{"formula": "zinc molybdenum nitride (Zn3MoN4)", "sg": "Pmn21, orthorhombic", "xc": "r²SCAN", "unit cell volume (Z = 2) [Å³]": 193.6, "volume per atom [Å³]": 12.10}
{"formula": "Sc-Mn-Rh-Pt compound ScMnRhPt", "sg": "F-43m, cubic", "xc": "r²SCAN", "volume of the conventional unit cell [Å³]": 252.3, "number of atoms in the cell": 16}
{"formula": "BeCu2Br4", "sg": "I-42m", "xc": "rSCAN", "unit-cell volume [Å³]": 332.2, "number of formula units Z": 2}
{"formula": "LiNbTeO6", "sg": "R3", "xc": "PET-OMat-S (machine-learned potential)", "conventional cell volume (hexagonal axes) [Å³]": 320.1, "number of formula units Z": 3}
{"formula": "ThOS (thorium oxide sulfide)", "sg": "P4/nmm, tetragonal", "xc": "PET-MAD-S 1.6 (machine-learned potential)", "conventional cell volume (Z = 2) [Å³]": 106.3}
{"formula": "Ce2PuI6", "sg": "C2/m", "xc": "r²SCAN+rVV10", "unit-cell volume (Z = 2) [Å³]": 724.3}
{"formula": "Mg-In compound Mg5In", "sg": "Amm2, orthorhombic", "xc": "PBEsol", "conventional cell volume (Z = 2) [Å³]": 267.8}
{"formula": "CeB4 (cerium tetraboride)", "sg": "P4/mbm, tetragonal", "xc": "vdW-DF3-opt2", "volume of the unit cell (20 atoms) [Å³]": 208.0}
{"formula": "rubidium titanium platinum bromide (Rb4TiPtBr12)", "sg": "P-3m1, trigonal", "xc": "PET-MAD-S 1.6+D3(BJ) (machine-learned potential)", "volume of the conventional unit cell (Z = 1) [Å³]": 563.3, "volume per atom [Å³]": 31.29}
{"formula": "scandium tantalum phosphide (ScTaP2)", "sg": "I41/amd, tetragonal", "xc": "PBEsol", "unit-cell volume (16 atoms) [Å³]": 264.4}
{"formula": "LaSnBi", "sg": "Cmcm", "xc": "PBEsol", "unit-cell volume (Z = 4) [Å³]": 360.6}
{"formula": "Ru2CoNiSi8", "sg": "C2/m", "xc": "PBEsol", "volume of the unit cell [Å³]": 330.4, "number of atoms in the cell": 24}
{"formula": "barium rhodium copper germanide (Ba2RhCuGe2)", "sg": "P21, monoclinic", "xc": "PBE", "cell volume [Å³]": 309.7, "number of atoms in the cell": 12, "volume per atom [Å³]": 25.81}
{"formula": "MoWRu4Co2", "sg": "P-6m2", "xc": "PET-OMat-S (machine-learned potential)", "cell volume V [Å³]": 109.6, "number of atoms in the cell": 8}
{"formula": "CuAu3S2", "sg": "R-3m", "xc": "r²SCAN+rVV10", "conventional cell volume (hexagonal axes) [Å³]": 412.7, "number of formula units Z": 3, "volume per atom [Å³]": 22.93}
{"formula": "Sr-Ni-Cu compound SrNiCu", "sg": "P-3m1, trigonal", "xc": "r²SCAN+rVV10", "unit cell volume [Å³]": 136.7, "number of atoms in the cell": 6}
{"formula": "Co-Ag-Cu compound CoAg2Cu", "sg": "Pmm2, orthorhombic", "xc": "PBEsol", "cell volume [Å³]": 55.78, "number of formula units Z": 1}
{"formula": "MgB2O4 (magnesium metaborate)", "sg": "Pbcn, orthorhombic", "xc": "r²SCAN", "unit-cell volume (28 atoms) [Å³]": 271.3}
{"formula": "barium titanium hydride (BaTiH4)", "sg": "R-3m, rhombohedral", "xc": "PBEsol", "conventional cell volume (hexagonal axes) [Å³]": 201.8, "number of atoms in the cell": 18, "volume per atom [Å³]": 11.21}
{"formula": "L12 YPd3", "sg": "Pm-3m", "xc": "PET-OMAD-S (machine-learned potential)", "cell volume V (Z = 1) [Å³]": 66.71, "volume per atom [Å³]": 16.68}
{"formula": "La3ZnO4", "sg": "P-43m", "xc": "r²SCAN", "unit cell volume [Å³]": 180.0, "number of atoms in the cell": 8}
{"formula": "Y-Pt-Ni compound Y3Pt2Ni3", "sg": "P-62m, hexagonal", "xc": "BEEF-vdW", "volume of the conventional unit cell [Å³]": 152.2, "number of formula units Z": 1}
{"formula": "Y-Pd-Pt compound Y2PdPt", "sg": "P21/m, monoclinic", "xc": "r²SCAN", "volume of the unit cell (8 atoms) [Å³]": 177.6, "volume per atom [Å³]": 22.20}
{"formula": "Sr4AlGa5", "sg": "Amm2", "xc": "HSE06", "unit cell volume [Å³]": 573.3, "number of formula units Z": 2}